delafossite LaCuO2 in R-3m
functional: HSE06
unit cell volume (hexagonal axes, Z = 3): 216.8 Å³
volume per atom: 18.07 Å³

Pb4MgS3Se2 in I4mm
functional: r²SCAN+rVV10
volume of the conventional unit cell: 517.6 Å³
number of atoms in the cell: 20
volume per atom: 25.88 Å³

Sc2GaN3 in P-3m1
functional: PBEsol
cell volume V (6 atoms): 63.34 Å³
volume per atom: 10.56 Å³

NbZrSe4 in P2/m, #10
functional: r²SCAN+rVV10
unit cell volume (Z = 1): 142.2 Å³

LuPt7 in Fm-3m
functional: r2SCAN
unit-cell volume: 511.0 Å³
number of formula units Z: 4

CuLuSbI in P3m1, #156
functional: PBEsol
cell volume (4 atoms): 114.0 Å³

NbScSr2O6 in I4/m, #87
functional: HSE06
unit cell volume: 261.2 Å³
number of formula units Z: 2

AlAuScLi in F-43m, #216
functional: PBEsol
unit cell volume: 257.9 Å³
number of formula units Z: 4

α-cristobalite GeO2
functional: r2SCAN
unit cell volume (Z = 4): 176.4 Å³

SnNi2Co in P4/mmm, #123
functional: PET-OMat-S (machine-learned potential)
unit-cell volume: 51.52 Å³
number of formula units Z: 1

SnGe3 in R3m, #160
functional: LDA
cell volume (hexagonal axes): 295.0 Å³
number of formula units Z: 3

AlZn24Cd7PTe31 in R3m, #160
functional: HSEsol
unit cell volume (hexagonal axes, Z = 3): 5553 Å³

Fe4LaSi in Cmmm, #65
functional: r2SCAN
unit-cell volume (Z = 2): 186.6 Å³

AlIn2AsSb2 in Cm, #8
functional: PBEsol
unit cell volume: 365.8 Å³
number of atoms in the cell: 12

SnCu3 in P63/mmc, #194
functional: MACE-MPA-0 (machine-learned potential)
volume of the conventional unit cell: 116.0 Å³
number of atoms in the cell: 8

CO2 in P3121
functional: r2SCAN
unit cell volume (9 atoms): 64.06 Å³

LaCrSb3 in Pbcm
functional: r²SCAN+rVV10
cell volume V (Z = 4): 517.8 Å³

SrCa2Zn3 in P4/mmm
functional: r2SCAN
conventional cell volume: 155.7 Å³
number of atoms in the cell: 6

PdRh in I41/amd, #141
functional: PET-OMat-S (machine-learned potential)
unit cell volume: 116.9 Å³
number of atoms in the cell: 8

Sb2AlP2As in P3m1
functional: r²SCAN+D4
unit cell volume: 173.5 Å³
number of formula units Z: 1

FeSc2BaO6 in R-3, #148
functional: HSE06
volume of the conventional unit cell (hexagonal axes, 30 atoms): 395.6 Å³

Sc2AsTe in R-3m
functional: PET-OMat-S (machine-learned potential)
volume of the unit cell (hexagonal axes, Z = 3): 277.1 Å³

VPt2Zn in I4/mmm
functional: r2SCAN
conventional cell volume (8 atoms): 115.4 Å³
volume per atom: 14.42 Å³

Mn5SeTe4 in I-4m2
functional: MACE-MPA-0 (machine-learned potential)
remark: not the ground state
unit cell volume: 633.1 Å³
number of formula units Z: 2
volume per atom: 31.66 Å³